DFT results

Within HSE06, a randomly substituted solid solution of MgSe<sub>0.244</sub>S<sub>0.756</sub> (space group F-43m) is found to have a computed SOC-corrected band gap of 4.10 eV, a computed band gap bowing parameter of 0.98 eV and a bowing parameter with spin-orbit coupling of 1.09 eV.
Within HSE06, a randomly substituted solid solution of Cd<sub>0.257</sub>Mg<sub>0.743</sub>Se (space group F-43m) is found to have a computed SOC-corrected band gap of 2.86 eV and a computed band gap bowing parameter of 0.69 eV.
trigonal Sr<sub>3</sub>Au<sub>2</sub>Zn<sub>2</sub>P<sub>4</sub> (space group P-3m1) was studied in r²SCAN, where its computed SOC-corrected band gap equals 0.00 eV.
rhombohedral CuAu<sub>3</sub>Zn<sub>4</sub> (space group R-3m) was studied in r²SCAN, where its computed SOC-corrected band gap equals 0.00 eV.
Within r²SCAN, orthorhombic CePt<sub>3</sub>Al<sub>5</sub> (space group Pnma) is found to have a computed SOC-corrected band gap of 0.00 eV.
Within HSE06, Ni2PtTe6 (space group C2/m) is found to have a computed SOC-corrected band gap of 0.00 eV.
Within r²SCAN, LiHfSnS4 (space group Imma) is found to have a computed SOC-corrected band gap of 0.00 eV.
orthorhombic Bi<sub>2</sub>HgIrO<sub>8</sub> (space group Cmmm) was studied in r²SCAN, where its computed SOC-corrected band gap equals 0.00 eV.
MgNi2Sn2 (space group Pmmn) was studied in r²SCAN, where its computed SOC-corrected band gap equals 0.00 eV.
Within r²SCAN, Ta2V11 (space group R-3m) is found to have a computed SOC-corrected band gap of 0.00 eV.
Pb7SnTe8 (space group Fm-3m) was studied in r²SCAN+rVV10, where its computed SOC-corrected band gap equals 0.00 eV.
Sc2ZrPtO (space group P4/mmm) was studied in r²SCAN, where its computed SOC-corrected band gap equals 0.00 eV.